At the r²SCAN+rVV10 level, BaAgP3O9 [P-6c2] shows an energy of formation of -2.4 eV per atom.